At the r2SCAN level, NdCo4B (neodymium cobalt boride) (P6/mmm) (remark: 4f moments left out; the magnetic order is undecided) shows a largest atomic moment of 1.93 μB, a magnetisation of 0.67 T and a size of the spin polarisation at Fermi level of 31 %. As measured, it has an ordered moment of 2.4 μB (for Nd, 2 K, 1a site) and a saturation moment per atom of 0.967 μB (CeCo4B type, 4.2 K). According to r2SCAN, BaLa$_{5}$In$_{6}$ (P2/m, No. 10) has a nearest neighbours (In–In) of 3.22 Å, a nearest neighbours (La–In) of 3.36 Å and a nearest neighbours (Ba–In) of 3.56 Å. At the r2SCAN+SOC level, SrMg$_{5}$P$_{4}$ (P-3m1, No. 164) shows a mean electron effective mass of 0.47 m_e. According to r2SCAN's bands fitted to HSE06's (with spin-orbit coupling), SrSnS$_{3}$ (Pnma, No. 62) has a band gap of the bands used, in HSE06 with spin-orbit coupling of 1.62 eV. According to LDA, Nb$_{3}$VAu$_{2}$ (C2/m, No. 12) has a density of states within about 0.4 eV of the Fermi level of 0.749 states/eV per atom. At the r2SCAN+rVV10 level, KNaVSe3 (C2/c) shows an electron mass (at 16° from [10−1]) of 1.4 m_e, an electron mass (along b) of 6.6 m_e and an electron mass (at 13° from [101]) of 7.3 m_e. At the r2SCAN level, Ag$_{3}$Sn$_{4}$ (C2/m, No. 12) shows a unscreened plasma energy of free electrons of 6.47 eV, a least unscreened plasma energy over polarisations of 6.02 eV, a lowest plasmon of 12.07 eV, a plasmonic quality −ε1/ε2 at 633 nm of 1.2, a sunlight absorbed by an opaque piece of 21 % and a daylight through a 10 nm film of 20 %. According to rev-vdW-DF2, Mo4Ag (I4/m) (remark: doubtful: it includes the strain energy of another functional's geometry) has a formation energy of 0.35 eV/atom.